Calculations on rhombohedral Mg<sub>2</sub>Sn<sub>2</sub>SrZn<sub>2</sub> (R-3m) with r2SCAN meta-GGA yield a quadrupole coupling size (Mg) of 0.678 MHz, a highest NQR line (Mg) of 0.203 MHz, a field gradient Vzz (Zn) of -1.37 ×10²¹ V/m², a field gradient's asymmetry (Zn) of 0.00, a quadrupole coupling size (Zn) of 4.04 MHz and a highest NQR line (Zn) of 1.21 MHz.

Calculations on orthorhombic Ba<sub>2</sub>Fe<sub>4</sub>O<sub>11</sub>Sm<sub>2</sub> (Cmmm) with r²SCAN+U (remark: 4f levels left out) yield an energy above hull of 19 meV/atom, a density of 6.74 g/cm³ and a net moment without 4f moments of 0.00 μB per formula unit.

Calculations on A15 SiV<sub>3</sub> (Pm-3n) (ε_[110] = -3%, uniaxial) with PET-MAD-S 1.6 (machine-learned potential) yield a lowest optical phonon at the zone centre (negative if imaginary) of 173.1 cm⁻¹.

With r²SCAN+rVV10, we obtain for Cs2AcUS4 (P2/m) a mean Bader basin volume (Cs) of 37.9 Å³, a mean Bader basin volume (Ac) of 25.1 Å³, a mean Bader basin volume (U) of 22.5 Å³ and a mean Bader basin volume (S) of 34.3 Å³.

Calculations on monoclinic Ca<sub>2</sub>InPd<sub>2</sub> (C2/c) with r2SCAN meta-GGA yield a phonon-limited resistivity at 300 K of 20.0 μΩ cm.

Calculations on cubic double perovskite MgO<sub>6</sub>Pb<sub>2</sub>W with AFQMC on cohesion (with the RPA's size correction) yield a cohesive energy by AFQMC of 5.424 eV per atom and a share of the cohesive energy that comes from correlation of 50 %.

With SevenNet-0 (machine-learned potential), we obtain for Sr3CaF8 (I4/mmm) (remark: without LO-TO splitting) a highest zone-center phonon frequency of 343 cm-1.

With r²SCAN+rVV10, we obtain for a self-trapped electron in C15H18N2O2S (P-1) a trapping energy of 0.34 eV, a level below conduction band of 0.74 eV, a distortion energy of 0.40 eV and a hopping barrier of 0.07 eV.

With r2SCAN meta-GGA, we obtain for orthorhombic B<sub>6</sub>CaFe<sub>2</sub> (Immm) a net magnetic moment of 0.00 μB/atom.

With DFT (PBEsol), we obtain for trigonal NbPt<sub>4</sub>S<sub>6</sub>Se<sub>4</sub> (P3m1) (ε_[11-20] = +1.6%, uniaxial) a density of states within about 0.4 eV of the Fermi level of 0.239 states/eV per atom.

Calculations on triclinic Ag<sub>2</sub>AsCuO<sub>4</sub> (P1) with r2SCAN meta-GGA yield a mean electron effective mass of 0.93 m_e.

With r2SCAN meta-GGA, we obtain for cubic AlBa<sub>2</sub>O<sub>6</sub>Sb (Fm-3m) (evaluated at temperature T = 600 K) a frequency below which heat is carried in 100 nm grains (50%) of 97 cm-1 and a frequency below which heat is carried in 100 nm grains (90%) of 359 cm-1.